With perturbation theory (r2SCAN), we obtain for AlCuSeS [I2₁2₁2₁, No. 24] (temperature: 300, bands: hse06, carriers: holes, doping: 19) an electronic dielectric constant supplied to AMSET of 6.5.

With perturbation theory (r2SCAN), we obtain for MgLi₄SeS₂ [R3m, No. 160] (temperature: 300, bands: hse06, carriers: holes, doping: 19) an electronic dielectric constant supplied to AMSET of 4.2.